DFT results

- TaNbGe$_2$Si$_2$ in No. 8: DFT-PBEsol conventional cell volume 182.2 Å³, number of formula units Z 2
- WS$_2$O in No. 191: PET-MAD-S 1.6 (machine-learned potential) conventional cell volume 267.6 Å³, number of formula units Z 3
- CuBiTeSe in No. 26: DFT-PBEsol conventional cell volume (8 atoms) 214.9 Å³
- Sn$_2$S$_3$Se in No. 187: PBE+D3(BJ) conventional cell volume 267.3 Å³, number of formula units Z 2
- GaAl2P2As in Imm2: PET-OMAD-S (machine-learned potential) conventional cell volume (12 atoms) 253.7 Å³, volume per atom 21.14 Å³
- YNi4InAl2 in C2/m: BEEF-vdW conventional cell volume (Z = 2) 256.5 Å³
- Sr3CaMg8 in P3m1: DFT-PBEsol conventional cell volume 356.7 Å³, number of atoms in the cell 12, volume per atom 29.73 Å³
- tetragonal PbTiO$_3$: DFT-PBEsol conventional cell volume 63.16 Å³, number of formula units Z 1
- CaSb$_2$Te$_4$ in No. 166: r²SCAN+rVV10 conventional cell volume (hexagonal axes, Z = 3) 691.3 Å³
- Ti$_2$Nb$_2$W$_3$Si$_4$N$_{13}$ in No. 156: DFT-PBEsol conventional cell volume 252.2 Å³, number of formula units Z 1
- Ag$_2$Cu in No. 123: r²SCAN+SOC conventional cell volume (Z = 2) 92.07 Å³
- Rb$_2$K$_2$ZnAs$_2$ in No. 166: r²SCAN+rVV10 conventional cell volume (hexagonal axes, Z = 3) 790.2 Å³, volume per atom 37.63 Å³